* Mg3SnP2Se2 (Pnma): r2SCAN+rVV10 unit cell volume (32 atoms) 753.6 Å³
* Sr8Pt2In (C2/m): r2SCAN cell volume V 828.5 Å³, number of atoms in the cell 22
* ordered Mg0.5Zn0.5Te (R3m): MACE-MPA-0 (machine-learned potential) cell volume (hexagonal axes) 386.7 Å³, number of atoms in the cell 12
* SnSi3O8 (Immm): LDA+U volume of the conventional unit cell 211.2 Å³, number of formula units Z 2, volume per atom 8.800 Å³
* Mg3Rh5B2 (P4/mbm): r2SCAN cell volume V 260.0 Å³, number of atoms in the cell 20
* ZnHgSTe (R3m): LDA unit cell volume (hexagonal axes) 313.6 Å³, number of atoms in the cell 12
* Li2CuAgS2 (P-4m2): r2SCAN unit cell volume 96.60 Å³, number of atoms in the cell 6, volume per atom 16.10 Å³
* CoRh2Al3 (P-3m1): PET-OMAD-S (machine-learned potential) unit-cell volume (6 atoms) 75.24 Å³
* rocksalt zirconium(III) nitride: PBEsol cell volume V (8 atoms) 94.33 Å³, volume per atom 11.79 Å³
* Cd2Zn6SeSTe6 (Cm): HSE06 unit cell volume 912.1 Å³, number of formula units Z 2, volume per atom 28.50 Å³
* CaNbO3 (P-1): r2SCAN unit-cell volume (10 atoms) 130.4 Å³, volume per atom 13.04 Å³
* Y2ZnGeO6 (R-3): LDA conventional cell volume (hexagonal axes) 323.5 Å³, number of atoms in the cell 30, volume per atom 10.78 Å³
* Na4CoO4 (P-1): r2SCAN+U unit cell volume 242.6 Å³, number of formula units Z 2
* Cu3P2 (tricopper diphosphide) (P4_2/nmc): PBEsol unit cell volume (Z = 8) 586.9 Å³
* V9Mo2 (C2/m): r2SCAN unit-cell volume (22 atoms) 300.3 Å³, volume per atom 13.65 Å³
* Mg2PtRhCu4 (I4/mmm): MS-B86bl volume of the conventional unit cell 214.7 Å³, number of formula units Z 2
* RbKLaYO4 (P2/m): LDA unit cell volume (Z = 1) 134.6 Å³
* face-centered cubic elemental lithium: optB86b-vdW cell volume V 82.33 Å³, number of atoms in the cell 4
* TaZr2Mn (Immm): PBEsol unit-cell volume 140.0 Å³, number of formula units Z 2, volume per atom 17.50 Å³
* Mn6Fe4Ge5Si (Cm): r2SCAN volume of the conventional unit cell 442.6 Å³, number of atoms in the cell 32
* In5N2P2As (Imm2): r2SCAN+D4 unit cell volume 426.5 Å³, number of formula units Z 2
* Eu2NiCuAl4 (Pm): r2SCAN unit-cell volume 158.1 Å³, number of formula units Z 1
* LaYAu4 (P4/mmm): r2SCAN volume of the unit cell 134.2 Å³, number of atoms in the cell 6
* TlRhF6 (C2/m): r2SCAN+rVV10 unit cell volume (16 atoms) 212.3 Å³